| formula | space group | theory | result |
|---|---|---|---|
| monoclinic Na₃Mn₂O₆ | C2 | r²SCAN+U | unit cell volume 245.7 Å³; number of formula units Z 2 |
| tetragonal La₂PdAg₂Bi₄ | P4/nmm | r²SCAN+rVV10 | unit cell volume (18 atoms) 481.7 Å³; volume per atom 26.76 Å³ |
| cubic KLiSO₄ (potassium lithium sulfate) | F4̄3m | HSE06 | unit cell volume 447.1 Å³; number of formula units Z 4; volume per atom 15.97 Å³ |
| tetragonal Na₂ZnGeTe₄ | I4̄ | GGA-PBEsol | unit cell volume (16 atoms) 520.5 Å³; volume per atom 32.53 Å³ |
| hexagonal KCdCO₃Cl | P6̄m2 | r²SCAN | unit cell volume (Z = 1) 114.9 Å³; volume per atom 16.41 Å³ |
| CaRh2 | Fd-3m | r²SCAN | unit cell volume 423.9 Å³; number of formula units Z 8 |
| Al5GaN6 | P31m | PET-MAD-S 1.6 (machine-learned potential) | unit cell volume (12 atoms) 126.9 Å³ |
| hexagonal HfTiOS | P6₃mc | r²SCAN+SOC | unit cell volume 105.1 Å³; number of atoms in the cell 8 |
| tetragonal Mg₂RhPdSb₂ | P4̄m2 | r²SCAN | unit cell volume (6 atoms) 122.3 Å³ |
| tetragonal TlNdTe₄ | P4/nbm | r²SCAN+rVV10 | unit cell volume 407.8 Å³; number of atoms in the cell 12; volume per atom 33.98 Å³ |
| monoclinic ordered Cd₀.₄Zn₀.₆Se₀.₄Te₀.₆ | Cm | PET-MAD-S 1.6+D3(BJ) (machine-learned potential) | unit cell volume 561.9 Å³; number of atoms in the cell 20 |
| In2NP | P3m1 | GGA-PBEsol | unit cell volume (Z = 1) 80.52 Å³; volume per atom 20.13 Å³ |
| hexagonal MgHfB₄ | P6/mmm | r²SCAN | unit cell volume (Z = 1) 58.92 Å³; volume per atom 9.820 Å³ |
| pyrite-type MgSe2 | Pa-3 | GGA-PBEsol | unit cell volume (Z = 4) 265.0 Å³; volume per atom 22.08 Å³ |
| monoclinic Rb₂NaCe₃S₆ | C2/m | HSE03 | unit cell volume (24 atoms) 692.8 Å³ |
| monoclinic ordered PdSn₀.₅Ge₀.₅ | P2₁/m | r²SCAN | unit cell volume (8 atoms) 143.2 Å³ |